Simulation summary

Q: What does r2SCAN give for YGaH6 (R-3m, rhombohedral) (-1% biaxial strain parallel to (0001)) (remark: without LO-TO splitting)?
A: The ω_max(Γ) is 1644 1/cm.

Task: estimate the r2SCAN+rVV10 result for Ba5OSe4 (I4, tetragonal) (remark: without LO-TO splitting).
Answer: ω_max(Γ) 267 1/cm

Q: What does CHGNet 0.3.0 (machine-learned potential) give for NaCdCl3 (Pm-3m, cubic) (remark: without LO-TO splitting)?
A: The ω_max(Γ) is 211 1/cm.

Q: What does r2SCAN give for Y3ReO7 (C2221, orthorhombic) (remark: without LO-TO splitting)?
A: The ω_max(Γ) is 809 1/cm.

Q: What does HSE12s give for SrIrZn2 (R3m, rhombohedral) (-3% biaxial strain parallel to (0001)) (remark: without LO-TO splitting)?
A: The ω_max(Γ) is 256 1/cm.

Q: What does PBEsol give for Ga2Al2AsSb3 (P3m1, trigonal) (+2% biaxial strain parallel to (11-20)) (remark: without LO-TO splitting)?
A: The ω_max(Γ) is 314 1/cm.

Q: What does r2SCAN give for BaCaBeSb2 (Cmc21, orthorhombic) (under an applied pressure of 0.5 GPa) (remark: without LO-TO splitting)?
A: The ω_max(Γ) is 364 1/cm.

Task: estimate the PET-OMat-S+D3(BJ) (machine-learned potential) result for ScTaO4 (C2/c, monoclinic) (-3.6% biaxial strain parallel to (001)) (remark: without LO-TO splitting).
Answer: ω_max(Γ) 842 1/cm

Task: estimate the r2SCAN result for Ti2CuGe (P4/mmm, tetragonal) (remark: without LO-TO splitting).
Answer: ω_max(Γ) 328 1/cm